Simulation summary

Crystal; Space group; Theory; PBEsol first phonon gap edge ratio (upper/lower, 1 if gapless); ZPE (PBEsol) [meV atom⁻¹]; Harmonic lattice entropy at 298 K from PBEsol phonons [J/(mol K)]
ErLiS₂; #186; PBEsol, harmonic; 1.04; 36.7; 119.2